{"compound": "Cu5Si", "space_group": "No. 12", "method": "r2SCAN", "volume of the unit cell [Å³]": 277.2, "number of formula units Z": 4}
{"compound": "Sr2NiRhGa4", "space_group": "No. 38", "method": "r2SCAN", "volume of the unit cell (16 atoms) [Å³]": 331.0}
{"compound": "GaAlO3", "space_group": "R-3c", "method": "r²SCAN+rVV10", "volume of the unit cell (hexagonal axes) [Å³]": 274.1, "number of formula units Z": 6}
{"compound": "Rb5Rh2O6", "space_group": "No. 15", "method": "r2SCAN", "volume of the unit cell [Å³]": 1115, "number of formula units Z": 4}
{"compound": "Hf3Os3Si2As", "space_group": "No. 174", "method": "r2SCAN", "volume of the unit cell (9 atoms) [Å³]": 142.1}
{"compound": "MnP-type ZrTe", "method": "r2SCAN", "volume of the unit cell (Z = 4) [Å³]": 198.3}
{"compound": "Ni3Rh2", "space_group": "No. 139", "method": "r2SCAN", "volume of the unit cell (10 atoms) [Å³]": 121.0, "volume per atom [Å³]": 12.10}
{"compound": "B2NP", "space_group": "No. 31", "method": "SOGGA11", "volume of the unit cell [Å³]": 67.74, "number of atoms in the cell": 8}
{"compound": "W2IrNi", "space_group": "No. 123", "method": "LDA", "volume of the unit cell (4 atoms) [Å³]": 54.56}
{"compound": "CrF2", "space_group": "No. 29", "method": "r²SCAN+U+rVV10", "volume of the unit cell [Å³]": 154.4, "number of formula units Z": 4}
{"compound": "Ba2Zn2Al", "space_group": "No. 12", "method": "HSE06", "volume of the unit cell (Z = 2) [Å³]": 308.6, "volume per atom [Å³]": 30.86}
{"compound": "CaDy3Ni6P6O2", "space_group": "No. 99", "method": "LDA", "volume of the unit cell (Z = 1) [Å³]": 244.1, "volume per atom [Å³]": 13.56}
{"compound": "In2SnTe5", "space_group": "P1", "method": "LDA", "volume of the unit cell [Å³]": 293.7, "number of atoms in the cell": 8}
{"compound": "SrMgInZn", "space_group": "R3m", "method": "AM05", "volume of the unit cell (hexagonal axes, Z = 3) [Å³]": 324.8}
{"compound": "Ti6CN2", "space_group": "P42/mnm", "method": "r2SCAN", "volume of the unit cell [Å³]": 225.7, "number of atoms in the cell": 18, "volume per atom [Å³]": 12.54}
{"compound": "Ni2Mn5O12", "space_group": "P-1", "method": "PBE", "volume of the unit cell [Å³]": 191.5, "number of formula units Z": 1}
{"compound": "NbCoSi", "space_group": "P4/nmm", "method": "HSE06", "volume of the unit cell (6 atoms) [Å³]": 79.03}
{"compound": "V2W5", "space_group": "C2/m", "method": "PBEsol", "volume of the unit cell [Å³]": 208.5, "number of formula units Z": 2}
{"compound": "EuMg2H6", "space_group": "P4/mmm", "method": "r2SCAN", "volume of the unit cell (Z = 1) [Å³]": 110.5, "volume per atom [Å³]": 12.28}
{"compound": "chalcopyrite CdGeAs2", "method": "revPBE+D3", "volume of the unit cell (Z = 4) [Å³]": 396.8}
{"compound": "Al4MnPd5", "space_group": "No. 123", "method": "r2SCAN", "remark": "not the ground state", "volume of the unit cell (10 atoms) [Å³]": 143.8}
{"compound": "YMnCuAs2", "space_group": "No. 119", "method": "SevenNet-0 (machine-learned potential)", "remark": "not the ground state", "volume of the unit cell [Å³]": 181.3, "number of atoms in the cell": 10}
{"compound": "Ba2Sc2O5", "space_group": "No. 12", "method": "PBEsol", "volume of the unit cell [Å³]": 290.6, "number of formula units Z": 2, "volume per atom [Å³]": 16.15}
{"compound": "MgNi11", "space_group": "No. 71", "method": "r2SCAN", "volume of the unit cell [Å³]": 262.3, "number of atoms in the cell": 24}